Computed values

a-HfO2–crystalline Nb3ZrN4 interface, interfacial oxygen 4.5 nm⁻² by DFT (r2SCAN) (remark: a learned potential made the glass) -> work function of the separated electrode 5.894 eV
Y2WC2 [P42/mnm, #136] by DFT (r2SCAN) -> Y 4d PDOS per atom integrated over occupied states 2.1, W 5d PDOS per atom integrated over occupied states 4.7, band center ε_5d − EF of occupied W states -3.37 eV, C 2p PDOS per atom integrated over occupied states 3.3, band center ε_2p − EF of occupied C states -3.61 eV
LaZnGaAl2 [I-4m2, #119] by DFT (r2SCAN) -> La 5d PDOS at EF (states/eV/La atom) 0.27, La 4f PDOS at EF (states/eV/La atom) 0.10, Zn 3d PDOS at EF (states/eV/Zn atom) 0.007, Ga 4s PDOS at EF (states/eV/Ga atom) 0.056, Ga 4p PDOS at EF (states/eV/Ga atom) 0.12, Al 3p PDOS at EF (states/eV/Al atom) 0.18
R-Nb2O5 [C2/m, #12] by DFT (r2SCAN) -> position of the strongest infrared absorption band 706 1/cm, highest infrared intensity among the vibrational modes 3949 km/mol, total IR intensity 13858 km/mol, highest polar LO phonon frequency 988 1/cm